Ni5Sc4Ca (P4/mmm, tetragonal), (110) facet, 6.7 Å film; vdW-DF3-opt2 (remark: doubtful: it includes the strain energy of another functional's geometry); surface energy γ 1.42 J m-2
KLuTe2 (R-3m); r2SCAN; r²SCAN energy gap without spin-orbit interaction 1.64 eV
calcium copper oxychloride (I4/mmm, tetragonal); r2SCAN+rVV10; K0 70 GPa
Mg2Ni2Ga3 (C2/m); r2SCAN; ε″ (interband, 3 eV) 17; ε″ (interband, 5 eV) 7.4
Al2Ga3As3P2 (Cm, monoclinic), +0.75% shear strain between [001] and [010]; HSE06; lowest optical-branch frequency at the BZ center (negative for an imaginary mode) 74.75 cm-1
alpha-germanium nitride, point defect Ga_Ge, site 6c at 0.09 0.83 0.3; r2SCAN with HSE06 band edges (remark: further charges may be stable); trap level Et − Ev (0/-1) 0.97 eV; trap depth Ec − Et (0/-1) 2.82 eV
MgIn2Sn (Cmmm); r2SCAN; formation energy per atom -0.01 eV per atom
SnMgBaTe3 (P21/m, monoclinic); r2SCAN+rVV10; convex hull distance ΔE_hull 62 meV per atom; atomization energy per atom 3.59 eV per atom; crystallographic density Dx 4.99 g/cm^3; formation energy per atom including spin-orbit coupling -1.073 eV per atom
CuPd2Sc (Fm-3m, cubic); r2SCAN; ⟨q_Bader⟩(Sc) 1.65 e; ⟨q_Bader⟩(Pd) -0.81 e; ⟨q_Bader⟩(Cu) -0.03 e
Ta6Nb5 (C2/m), neutral Nb-on-Ta antisite (site 1 of 3), 33-atom cell; r2SCAN; N(E) within ~0.4 eV of EF 1.307 states/eV per atom
PdThLiGe2 (I-4m2, tetragonal); r2SCAN; σ_abs/V for a small spherical nanoparticle in water at λ = 400–700 nm 13 μm²/μm³; σ_abs/V for a small spherical nanoparticle in water at λ = 700–1350 nm 5.7 μm²/μm³
CsTmS2 (R-3m), interstitial Tm, in the growth that favours it most; r2SCAN+rVV10 with HSE06 band edges; charge-state +3 formation energy (EF at the VB maximum) -2.80 eV; charge-state +2 formation energy (EF at the VB maximum) -0.69 eV; charge-state +1 formation energy (EF at the VB maximum) 1.53 eV; charge-state 0 formation energy (EF at the VB maximum) 4.49 eV